{"compound": "GeSi₃C₄", "space_group": "No. 160", "method": "PBEsol", "unit cell volume (hexagonal axes) [Å³]": 261.8, "number of formula units Z": 3}